Simulation summary

RbKPtP2 (space group Cmcm, no. 63)
functional: r2SCAN+rVV10
electron density of states mass: 3.2 m_e
effective density of conduction states at 300 K: 1.5e+20 per cm³
distance to the next conduction band: 0.00 eV
hole mass: 0.43 m_e
hole density of states mass: 4.3 m_e
effective density of valence states at 300 K: 2.2e+20 per cm³

Cs3FeO4 (space group Imm2, no. 44)
functional: r2SCAN+U
electron density of states mass: 27 m_e
effective density of conduction states at 300 K: 3.5e+21 per cm³
distance to the next conduction band of its spin: 0.35 eV
hole mass: 17 m_e
hole density of states mass: 15 m_e
effective density of valence states at 300 K: 1.4e+21 per cm³